| Formula | Space group | Case | Theory | Remark | Result |
|---|---|---|---|---|---|
| LaPb3(110)/Ca3AsN(100) interface | - | - | r2SCAN+rVV10 | - | shortest distance across 2.35 Å; interface dipole 2.37 eV |
| C2I4O2Pt2 | C2/c | -1.5% biaxial strain in the (001) plane | HSE06+D3(BJ) | - | calculated smallest direct gap 2.622 eV |
| CaRuZn | Imma | - | DFT (r2SCAN) | - | unscreened plasma energy of free electrons 4.29 eV; least unscreened plasma energy over polarisations 3.57 eV; plasmonic quality −ε1/ε2 at 633 nm 0.31; sunlight absorbed by an opaque piece 39 %; daylight through a 10 nm film 26 %; mean interband ε2 from 800 to 2500 nm 36 |
| a-SiO2-ZnO (40 mol% ZnO, balance SiO2) | - | - | r2SCAN+rVV10 | a learned potential made the glass | Cahill-Pohl minimum thermal conductivity at 300 K 0.95 W/(m K); Cahill-Pohl minimum thermal conductivity at high temperature 1.1 W/(m K); longitudinal speed of sound 5.07 km/s; transverse speed of sound 2.88 km/s |
| Ag4InSn3Sb4 | Pm | - | DFT-PBEsol | without LO-TO splitting | top optical phonon 156 cm-1 |
| TiNb3O6 | R-3 | - | r2SCAN+U+rVV10 | - | shear modulus 79 GPa; Young's modulus 205 GPa |
| PbGa2NpCl8 | P2/m | - | r2SCAN+rVV10 | - | electron density of states mass 16 m_e; effective density of conduction states at 300 K 1.6e+21 per cm³; distance to the next conduction band of its spin 0.02 eV; hole mass 5.6 m_e; hole density of states mass 7.2 m_e; effective density of valence states at 300 K 4.9e+20 per cm³ |
| ZnHfNbC | P2/m | at the lattice parameters of MgHfNbC | DFT (r2SCAN) | - | elastic Debye temperature 328.9 K |
| ScMnCo4 | F-43m | - | DFT (r2SCAN) | - | net moment 1.6 μB/atom |
| Cs2Rb2BeAs2 | R-3m | - | r2SCAN+rVV10 | - | mean Bader charge (Cs) 0.69 e; mean Bader charge (Rb) 0.73 e; mean Bader charge (Be) 1.44 e; mean Bader charge (As) -2.15 e |
| La2Rh4Ge3Si | P-4m2 | - | DFT (r2SCAN) | - | elastic constant (C11) 205 GPa; elastic constant (C12) 106 GPa; elastic constant (C13) 114 GPa; elastic constant (C33) 198 GPa; elastic constant (C44) 58.9 GPa; elastic constant (C66) 39.5 GPa |
| YSn2N3 | P-3m1 | - | r2SCAN+SOC | - | energy of formation -0.2 eV/atom |
| InHfIrO6 | P42nm | - | DFT (r2SCAN) | - | shear modulus 87.1 GPa; Young's modulus 231 GPa; Poisson ratio 0.32; density 8.86 g/cm³; hydrostatic bulk modulus 216 GPa; universal anisotropy index 1.6 |
| La4AsS3 | I4/mmm | (100) face, top layer La4AsS3, then La4AsS3 | r2SCAN+rVV10 | - | outer atoms move out from slab middle (S) 0.02 Å; outer atoms move out from slab middle (La) -0.15 Å; outer atoms move out from slab middle (As) 0.19 Å |
| SrCoNiP2 | C2 | - | DFT (r2SCAN) | - | density of states within about 0.4 eV of the Fermi level 0.568 states/eV per atom; spin polarisation near the Fermi level 1.22 %; largest spin moment on one atom 1.127 μB; energy relative to the I-4m2 order -3.298 meV/atom |
| NbV2C2 | R-3m | - | DFT-PBEsol | - | bulk modulus 247 GPa |